Simulation summary

Formula  Symmetry  Theory  Result
BaSrSi  Pnma, no. 62  r²SCAN  average phonon frequency of the Ba atoms 77 cm^-1; average phonon frequency of the Sr atoms 84 cm^-1; average phonon frequency of the Si atoms 180 cm^-1
Bi₂Sn₂Te₅  P3̄m1, no. 164  r2SCAN+rVV10  average phonon frequency of the Bi atoms 67 cm^-1; average phonon frequency of the Sn atoms 92 cm^-1; average phonon frequency of the Te atoms 90 cm^-1
C₂H₈Cl₂MnN₄O₂  Iba2, no. 45  r2SCAN+rVV10  average phonon frequency of the Mn atoms 160 cm^-1; average phonon frequency of the C atoms 1008 cm^-1; average phonon frequency of the O atoms 506 cm^-1; average phonon frequency of the N atoms 642 cm^-1; average phonon frequency of the H atoms 1697 cm^-1; average phonon frequency of the Cl atoms 152 cm^-1
CaCoFeF₆  P4₂nm, no. 102  r2SCAN+U  average phonon frequency of the Ca atoms 241 cm^-1; average phonon frequency of the Co atoms 213 cm^-1; average phonon frequency of the Fe atoms 210 cm^-1; average phonon frequency of the F atoms 270 cm^-1
Ca₃P₂  Ia3̄, no. 206  r2SCAN+rVV10  average phonon frequency of the Ca atoms 177 cm^-1; average phonon frequency of the P atoms 223 cm^-1
C₁₈H₁₄MnN₈O₄  P1̄, no. 2  r2SCAN+rVV10  average phonon frequency of the Mn atoms 170 cm^-1; average phonon frequency of the C atoms 821 cm^-1; average phonon frequency of the O atoms 479 cm^-1; average phonon frequency of the N atoms 535 cm^-1; average phonon frequency of the H atoms 1673 cm^-1
K₂TiS₃  C2/c, no. 15  r2SCAN+rVV10  average phonon frequency of the K atoms 109 cm^-1; average phonon frequency of the Ti atoms 261 cm^-1; average phonon frequency of the S atoms 213 cm^-1
Ti5Ge4  Pnma  r²SCAN  average phonon frequency of the Ti atoms 231 cm^-1; average phonon frequency of the Ge atoms 188 cm^-1
ZnGeF₄  C2/c, no. 15  r2SCAN+rVV10  average phonon frequency of the Zn atoms 181 cm^-1; average phonon frequency of the Ge atoms 165 cm^-1; average phonon frequency of the F atoms 260 cm^-1
Ti₂Rh₆B  Fm3̄m, no. 225  r²SCAN  average phonon frequency of the Ti atoms 188 cm^-1; average phonon frequency of the Rh atoms 176 cm^-1; average phonon frequency of the B atoms 635 cm^-1
BiZrO₄  P1̄, no. 2  r²SCAN  average phonon frequency of the Bi atoms 128 cm^-1; average phonon frequency of the Zr atoms 212 cm^-1; average phonon frequency of the O atoms 398 cm^-1
KNaTeO₃·3H₂O  P31c, no. 159  r²SCAN  average phonon frequency of the K atoms 118 cm^-1; average phonon frequency of the Na atoms 184 cm^-1; average phonon frequency of the H atoms 1694 cm^-1; average phonon frequency of the Te atoms 173 cm^-1; average phonon frequency of the O atoms 370 cm^-1
Ca₅MgS₆  C2/m, no. 12  r²SCAN  average phonon frequency of the Ca atoms 191 cm^-1; average phonon frequency of the Mg atoms 174 cm^-1; average phonon frequency of the S atoms 217 cm^-1
Mg₂MnIn₃S₈  C2/m, no. 12  r²SCAN  average phonon frequency 208 cm^-1; Θ_D from the first moment of the phonon DOS 400 K; widest phononic band gap 10 cm^-1; vibrational zero-point energy 38.7 meV/atom; c_v at 298 K 0.450 J/(g K)
SiSe₂  P2₁/c, no. 14  r2SCAN+rVV10  average phonon frequency of the Si atoms 368 cm^-1; average phonon frequency of the Se atoms 145 cm^-1
K₂NaCo(NO₂)₆  Fm3̄, no. 202  r2SCAN+U  average phonon frequency of the K atoms 106 cm^-1; average phonon frequency of the Na atoms 120 cm^-1; average phonon frequency of the Co atoms 330 cm^-1; average phonon frequency of the N atoms 832 cm^-1; average phonon frequency of the O atoms 454 cm^-1